CrCoAlB2 (#38) was studied in DFT-r2SCAN, where its log moment slope with log volume equals 6.33 and its hydrostatic bulk modulus equals 196 GPa. TiFeAl2 (F-43m) was studied in DFT-r2SCAN, where its log moment slope with log volume equals 4.16 and its hydrostatic bulk modulus equals 110 GPa. Within r2SCAN+U, CrSnRuO6 (#102) is found to have a log moment slope with log volume of 0.48 and a hydrostatic bulk modulus of 217 GPa. NiRh5Pt4 (#123) was studied in DFT-r2SCAN, where its log moment slope with log volume equals 5.37 and its hydrostatic bulk modulus equals 255 GPa. VMoPt4 (#47) was studied in DFT-r2SCAN, where its log moment slope with log volume equals 3.62 and its hydrostatic bulk modulus equals 268 GPa. Within DFT-r2SCAN, Mn2Ni9Zn (#123) is found to have a log moment slope with log volume of 0.67 and a hydrostatic bulk modulus of 189 GPa. Zr3TaMn8 (#8) was studied in DFT-r2SCAN, where its log moment slope with log volume equals 1.51 and its hydrostatic bulk modulus equals 82.9 GPa. Mn6Ga2N (#123) was studied in DFT-r2SCAN, where its log moment slope with log volume equals 0.72 and its hydrostatic bulk modulus equals 85.1 GPa. Mg2Fe3Sb (#166) was studied in DFT-r2SCAN, where its log moment slope with log volume equals 0.64 and its hydrostatic bulk modulus equals 92.1 GPa. La3Al2Ge2 (#71) was studied in DFT-r2SCAN, where its log moment slope with log volume equals 0.12 and its hydrostatic bulk modulus equals 65.8 GPa. Sr2Ca3As3 (#193) was studied in r2SCAN+rVV10, where its log moment slope with log volume equals -0.25 and its hydrostatic bulk modulus equals 37.0 GPa. Within DFT-r2SCAN, Hf2Cr3Ir (P63/mmc) is found to have a log moment slope with log volume of 3.40 and a hydrostatic bulk modulus of 133 GPa.